Formula  Space group  Case  Functional  Remark  Result
Lu2O3 (lutetium oxide)  Ia-3  electrons as charge carriers  HSE06 with spin–orbit coupling  -  Seebeck coefficient α for a doping density of 1e+18/cm³ at 300 K -385 uV/K; Seebeck coefficient α for a doping density of 1e+19/cm³ at 300 K -196 uV/K; Seebeck coefficient α for a doping density of 1e+20/cm³ at 300 K -60 uV/K
Ba2AuN  R-3m  electrons  r2SCAN with spin–orbit coupling  The undoped crystal's own electrons and holes change the coefficient by 10 μV/K or more up to 10¹⁸ per cm³ at 600 K and up to 10¹⁹ at 900 K, and the second set's often at heavier doping and lower temperature too. Those values hang on the gap, and on giving electrons and holes the same relaxation time. r2SCAN usually makes a gap too narrow. HSE06 gives these bands a gap of 0.93 eV  Seebeck coefficient α for a doping density of 1e+18/cm³ at 300 K -429 uV/K; Seebeck coefficient α for a doping density of 1e+19/cm³ at 300 K -237 uV/K; Seebeck coefficient α for a doping density of 1e+20/cm³ at 300 K -86 uV/K; Seebeck coefficient α for a doping density of 1e+21/cm³ at 300 K -29 uV/K
perovskite sodium zinc fluoride  -  valence-band holes  HSE06 with spin–orbit coupling  -  Seebeck coefficient α for a doping density of 1e+18/cm³ at 300 K 736 uV/K; Seebeck coefficient α for a doping density of 1e+19/cm³ at 300 K 537 uV/K; Seebeck coefficient α for a doping density of 1e+20/cm³ at 300 K 341 uV/K; Seebeck coefficient α for a doping density of 1e+21/cm³ at 300 K 152 uV/K
AlCuTeS  Cc  electrons as charge carriers  r2SCAN with spin–orbit coupling  -  Seebeck coefficient α for a doping density of 1e+18/cm³ at 300 K -441 uV/K; Seebeck coefficient α for a doping density of 1e+19/cm³ at 300 K -270 uV/K; Seebeck coefficient α for a doping density of 1e+20/cm³ at 300 K -129 uV/K; Seebeck coefficient α for a doping density of 1e+21/cm³ at 300 K -34 uV/K
Na4OI2  I4/mmm  holes  r2SCAN with spin–orbit coupling  The holes are so heavy that they may hop rather than move in bands, which the calculation assumes  Seebeck coefficient α for a doping density of 1e+18/cm³ at 300 K 729 uV/K; Seebeck coefficient α for a doping density of 1e+19/cm³ at 300 K 531 uV/K; Seebeck coefficient α for a doping density of 1e+20/cm³ at 300 K 338 uV/K; Seebeck coefficient α for a doping density of 1e+21/cm³ at 300 K 170 uV/K
tetragonal BiOBr  P4/nmm  holes  HSE06 with spin–orbit coupling  -  Seebeck coefficient α for a doping density of 1e+18/cm³ at 300 K 653 uV/K; Seebeck coefficient α for a doping density of 1e+19/cm³ at 300 K 455 uV/K; Seebeck coefficient α for a doping density of 1e+20/cm³ at 300 K 264 uV/K; Seebeck coefficient α for a doping density of 1e+21/cm³ at 300 K 118 uV/K
Sr3Hf2TiO9  P-3m1  electrons  r2SCAN with spin–orbit coupling  -  Seebeck coefficient α for a doping density of 1e+18/cm³ at 300 K -591 uV/K; Seebeck coefficient α for a doping density of 1e+19/cm³ at 300 K -395 uV/K; Seebeck coefficient α for a doping density of 1e+20/cm³ at 300 K -212 uV/K; Seebeck coefficient α for a doping density of 1e+21/cm³ at 300 K -89 uV/K
Mg2P2Se6  R-3  holes  r2SCAN with spin–orbit coupling  -  Seebeck coefficient α for a doping density of 1e+18/cm³ at 300 K 625 uV/K; Seebeck coefficient α for a doping density of 1e+19/cm³ at 300 K 427 uV/K; Seebeck coefficient α for a doping density of 1e+20/cm³ at 300 K 229 uV/K; Seebeck coefficient α for a doping density of 1e+21/cm³ at 300 K 54 uV/K
Sr2Mg2P3  C2/m  electrons  HSE06 with spin–orbit coupling  -  Seebeck coefficient α for a doping density of 1e+18/cm³ at 300 K -494 uV/K; Seebeck coefficient α for a doping density of 1e+19/cm³ at 300 K -299 uV/K; Seebeck coefficient α for a doping density of 1e+20/cm³ at 300 K -129 uV/K
SnRb2As2  Ibam  valence-band holes  r2SCAN with spin–orbit coupling  The undoped crystal's own electrons and holes change the coefficient by 10 μV/K or more up to 10¹⁸ per cm³ at 900 K, and the second set's often at heavier doping and lower temperature too. Those values hang on the gap, and on giving electrons and holes the same relaxation time. r2SCAN usually makes a gap too narrow  Seebeck coefficient α for a doping density of 1e+18/cm³ at 300 K 544 uV/K; Seebeck coefficient α for a doping density of 1e+19/cm³ at 300 K 348 uV/K; Seebeck coefficient α for a doping density of 1e+20/cm³ at 300 K 168 uV/K; Seebeck coefficient α for a doping density of 1e+21/cm³ at 300 K 59 uV/K
Zn2Sr2O2TeS  P3m1  electrons as charge carriers  HSE06 with spin–orbit coupling  -  Seebeck coefficient α for a doping density of 1e+18/cm³ at 300 K -344 uV/K; Seebeck coefficient α for a doping density of 1e+19/cm³ at 300 K -162 uV/K; Seebeck coefficient α for a doping density of 1e+20/cm³ at 300 K -51 uV/K
SrBa2O3  Immm  valence-band holes  HSE06 with spin–orbit coupling  -  Seebeck coefficient α for a doping density of 1e+18/cm³ at 300 K 691 uV/K; Seebeck coefficient α for a doping density of 1e+19/cm³ at 300 K 493 uV/K; Seebeck coefficient α for a doping density of 1e+20/cm³ at 300 K 300 uV/K; Seebeck coefficient α for a doping density of 1e+21/cm³ at 300 K 116 uV/K
B1 scandium arsenide  -  electrons as charge carriers  r2SCAN with spin–orbit coupling  The undoped crystal's own electrons and holes change the coefficient by 10 μV/K or more up to 10²¹ per cm³ at 300 K, up to 10²¹ at 600 K and up to 10²¹ at 900 K, and the second set's often at heavier doping and lower temperature too. Those values hang on the overlap, and on giving electrons and holes the same relaxation time. r2SCAN can close a real gap. HSE06 gives these bands no gap  Seebeck coefficient α for a doping density of 1e+18/cm³ at 300 K -5 uV/K; Seebeck coefficient α for a doping density of 1e+19/cm³ at 300 K -5 uV/K; Seebeck coefficient α for a doping density of 1e+20/cm³ at 300 K -5 uV/K; Seebeck coefficient α for a doping density of 1e+21/cm³ at 300 K -8 uV/K
monoclinic double perovskite MoCaSr2O6  -  electrons as charge carriers  HSE06 with spin–orbit coupling  -  Seebeck coefficient α for a doping density of 1e+18/cm³ at 300 K -584 uV/K; Seebeck coefficient α for a doping density of 1e+19/cm³ at 300 K -389 uV/K; Seebeck coefficient α for a doping density of 1e+20/cm³ at 300 K -214 uV/K; Seebeck coefficient α for a doping density of 1e+21/cm³ at 300 K -81 uV/K
Ga2Ba2SiO7  P21  valence-band holes  r2SCAN with spin–orbit coupling  The holes are so heavy that they may hop rather than move in bands, which the calculation assumes  Seebeck coefficient α for a doping density of 1e+18/cm³ at 300 K 749 uV/K; Seebeck coefficient α for a doping density of 1e+19/cm³ at 300 K 550 uV/K; Seebeck coefficient α for a doping density of 1e+20/cm³ at 300 K 351 uV/K; Seebeck coefficient α for a doping density of 1e+21/cm³ at 300 K 144 uV/K
ZnMgSeS  P3m1  valence-band holes  r2SCAN with spin–orbit coupling  -  Seebeck coefficient α for a doping density of 1e+18/cm³ at 300 K 514 uV/K; Seebeck coefficient α for a doping density of 1e+19/cm³ at 300 K 320 uV/K; Seebeck coefficient α for a doping density of 1e+20/cm³ at 300 K 155 uV/K; Seebeck coefficient α for a doping density of 1e+21/cm³ at 300 K 62 uV/K
NbSnScO6  P42nm  valence-band holes  HSE06 with spin–orbit coupling  -  Seebeck coefficient α for a doping density of 1e+18/cm³ at 300 K 568 uV/K; Seebeck coefficient α for a doping density of 1e+19/cm³ at 300 K 371 uV/K; Seebeck coefficient α for a doping density of 1e+20/cm³ at 300 K 184 uV/K; Seebeck coefficient α for a doping density of 1e+21/cm³ at 300 K 49 uV/K
antifluorite K2PtCl6  Fm-3m  holes  r2SCAN with spin–orbit coupling  -  Seebeck coefficient α for a doping density of 1e+18/cm³ at 300 K 726 uV/K; Seebeck coefficient α for a doping density of 1e+19/cm³ at 300 K 528 uV/K; Seebeck coefficient α for a doping density of 1e+20/cm³ at 300 K 330 uV/K; Seebeck coefficient α for a doping density of 1e+21/cm³ at 300 K 138 uV/K
Zr(HPO3)2 (zirconium phosphite)  P-3  valence-band holes  r2SCAN with spin–orbit coupling  -  Seebeck coefficient α for a doping density of 1e+18/cm³ at 300 K 669 uV/K; Seebeck coefficient α for a doping density of 1e+19/cm³ at 300 K 470 uV/K; Seebeck coefficient α for a doping density of 1e+20/cm³ at 300 K 274 uV/K; Seebeck coefficient α for a doping density of 1e+21/cm³ at 300 K 94 uV/K
Zn2SrBaF8  I-4  valence-band holes  HSE06 with spin–orbit coupling  -  Seebeck coefficient α for a doping density of 1e+18/cm³ at 300 K 639 uV/K; Seebeck coefficient α for a doping density of 1e+19/cm³ at 300 K 442 uV/K; Seebeck coefficient α for a doping density of 1e+20/cm³ at 300 K 250 uV/K; Seebeck coefficient α for a doping density of 1e+21/cm³ at 300 K 94 uV/K
Ba4Bi2O  I4/mmm  holes  HSE06 with spin–orbit coupling  -  Seebeck coefficient α for a doping density of 1e+18/cm³ at 300 K 350 uV/K; Seebeck coefficient α for a doping density of 1e+19/cm³ at 300 K 170 uV/K; Seebeck coefficient α for a doping density of 1e+20/cm³ at 300 K 42 uV/K
Ga2Sr3P4  C2/c  electrons as charge carriers  r2SCAN with spin–orbit coupling  -  Seebeck coefficient α for a doping density of 1e+18/cm³ at 300 K -495 uV/K; Seebeck coefficient α for a doping density of 1e+19/cm³ at 300 K -304 uV/K; Seebeck coefficient α for a doping density of 1e+20/cm³ at 300 K -161 uV/K; Seebeck coefficient α for a doping density of 1e+21/cm³ at 300 K -76 uV/K
BiSiTe3  P-31m  valence-band holes  HSE06 with spin–orbit coupling  -  Seebeck coefficient α for a doping density of 1e+18/cm³ at 300 K 341 uV/K; Seebeck coefficient α for a doping density of 1e+19/cm³ at 300 K 180 uV/K; Seebeck coefficient α for a doping density of 1e+20/cm³ at 300 K 98 uV/K; Seebeck coefficient α for a doping density of 1e+21/cm³ at 300 K 44 uV/K
Ag2CuAsS4  I-4  electrons  r2SCAN with spin–orbit coupling  The undoped crystal's own electrons and holes change the coefficient by 10 μV/K or more up to 10¹⁸ per cm³ at 600 K and up to 10¹⁹ at 900 K, and the second set's often at heavier doping and lower temperature too. Those values hang on the gap, and on giving electrons and holes the same relaxation time. r2SCAN usually makes a gap too narrow. HSE06 gives these bands a gap of 1.34 eV  Seebeck coefficient α for a doping density of 1e+18/cm³ at 300 K -245 uV/K; Seebeck coefficient α for a doping density of 1e+19/cm³ at 300 K -94 uV/K; Seebeck coefficient α for a doping density of 1e+20/cm³ at 300 K -66 uV/K; Seebeck coefficient α for a doping density of 1e+21/cm³ at 300 K -39 uV/K
Ba2ZnB6O12  P-1  holes  HSE06 with spin–orbit coupling  -  Seebeck coefficient α for a doping density of 1e+18/cm³ at 300 K 656 uV/K; Seebeck coefficient α for a doping density of 1e+19/cm³ at 300 K 458 uV/K; Seebeck coefficient α for a doping density of 1e+20/cm³ at 300 K 259 uV/K; Seebeck coefficient α for a doping density of 1e+21/cm³ at 300 K 56 uV/K
BaAg2SnSe2S2  C2  holes  r2SCAN with spin–orbit coupling  The undoped crystal's own electrons and holes change the coefficient by 10 μV/K or more up to 10¹⁸ per cm³ at 900 K, and the second set's often at heavier doping and lower temperature too. Those values hang on the gap, and on giving electrons and holes the same relaxation time. r2SCAN usually makes a gap too narrow. HSE06 gives these bands a gap of 1.10 eV  Seebeck coefficient α for a doping density of 1e+18/cm³ at 300 K 389 uV/K; Seebeck coefficient α for a doping density of 1e+19/cm³ at 300 K 200 uV/K; Seebeck coefficient α for a doping density of 1e+20/cm³ at 300 K 63 uV/K
ZrMg4N4  P-1  valence-band holes  r2SCAN with spin–orbit coupling  -  Seebeck coefficient α for a doping density of 1e+18/cm³ at 300 K 672 uV/K; Seebeck coefficient α for a doping density of 1e+19/cm³ at 300 K 474 uV/K; Seebeck coefficient α for a doping density of 1e+20/cm³ at 300 K 280 uV/K; Seebeck coefficient α for a doping density of 1e+21/cm³ at 300 K 111 uV/K
Sn2Te5  C2/m  valence-band holes  HSE06 with spin–orbit coupling  -  Seebeck coefficient α for a doping density of 1e+18/cm³ at 300 K 298 uV/K; Seebeck coefficient α for a doping density of 1e+19/cm³ at 300 K 124 uV/K; Seebeck coefficient α for a doping density of 1e+20/cm³ at 300 K 32 uV/K
Li6UO6 (hexalithium uranate)  R-3m  valence-band holes  r2SCAN with spin–orbit coupling  -  Seebeck coefficient α for a doping density of 1e+18/cm³ at 300 K 613 uV/K; Seebeck coefficient α for a doping density of 1e+19/cm³ at 300 K 415 uV/K; Seebeck coefficient α for a doping density of 1e+20/cm³ at 300 K 226 uV/K; Seebeck coefficient α for a doping density of 1e+21/cm³ at 300 K 94 uV/K
AgCuTiTe3  C2/m  holes  HSE06 with spin–orbit coupling  -  Seebeck coefficient α for a doping density of 1e+18/cm³ at 300 K 528 uV/K; Seebeck coefficient α for a doping density of 1e+19/cm³ at 300 K 330 uV/K; Seebeck coefficient α for a doping density of 1e+20/cm³ at 300 K 140 uV/K; Seebeck coefficient α for a doping density of 1e+21/cm³ at 300 K 35 uV/K
CrVO4-type indium phosphate  Cmcm  electrons as charge carriers  r2SCAN with spin–orbit coupling  -  Seebeck coefficient α for a doping density of 1e+18/cm³ at 300 K -370 uV/K; Seebeck coefficient α for a doping density of 1e+19/cm³ at 300 K -183 uV/K; Seebeck coefficient α for a doping density of 1e+20/cm³ at 300 K -54 uV/K
Na3POS3 (sodium trithiophosphate)  Cmc21  valence-band holes  r2SCAN with spin–orbit coupling  The holes are so heavy that they may hop rather than move in bands, which the calculation assumes  Seebeck coefficient α for a doping density of 1e+18/cm³ at 300 K 716 uV/K; Seebeck coefficient α for a doping density of 1e+19/cm³ at 300 K 517 uV/K; Seebeck coefficient α for a doping density of 1e+20/cm³ at 300 K 322 uV/K; Seebeck coefficient α for a doping density of 1e+21/cm³ at 300 K 141 uV/K